DFT results

With r²SCAN+U, we obtain for BaMo(BO3)2 (P-1) an electron effective mass m* of 3.10 m_e.

With r2SCAN, we obtain for BiAu3O6 (C2/m) an electron effective mass m* of 0.90 m_e.

With LDA, we obtain for CsPbBr3 (P4/mbm) an electron effective mass m* of 0.23 m_e.

Calculations on GaS (R-3m) with HSE06+D3 yield an electron effective mass m* of 0.52 m_e.

With LAK, we obtain for CdI2-type NiO2 (ε_[0001] = +1.5%, uniaxial) an electron effective mass m* of 0.90 m_e.

With r2SCAN, we obtain for CsWSbO6 (Ima2) an electron effective mass m* of 2.10 m_e.

With r2SCAN, we obtain for TlCuPO4 (C2/c) an electron effective mass m* of 11.00 m_e.

Calculations on AlTaW2O8 (P2/c) with r²SCAN+U yield an electron effective mass m* of 1.70 m_e.